DFT results

| formula | space group | functional | result |
|---|---|---|---|
| orthorhombic Al2Pd3La | Cmcm, no. 63 | DFT-r2SCAN | unit-cell volume 452.9 Å³; number of atoms in the cell 24 |
| rhombohedral GaCo5Fe4 | R-3m, no. 166 | DFT-r2SCAN | unit-cell volume (hexagonal axes) 344.1 Å³; number of formula units Z 3 |
| rhombohedral CdPbTe2 | R-3m, no. 166 | DFT-PBEsol | unit-cell volume (hexagonal axes) 361.1 Å³; number of formula units Z 3; volume per atom 30.09 Å³ |
| Mn2Fe5GaN8 | I-4m2 | DFT-r2SCAN | unit-cell volume (32 atoms) 353.6 Å³; volume per atom 11.05 Å³ |
| NiCo2Se4 | Fd-3m | DFT-r2SCAN | unit-cell volume (Z = 8) 948.5 Å³ |
| GeCl2 | P-3m1 | r2SCAN+rVV10 | unit-cell volume (Z = 1) 76.02 Å³ |
| cubic GaMnCrNb | F-43m, no. 216 | DFT-r2SCAN | unit-cell volume 220.8 Å³; number of atoms in the cell 16 |
| BaCaIr2Ge6 | Amm2 | r2SCAN+SOC | unit-cell volume 407.9 Å³; number of formula units Z 2 |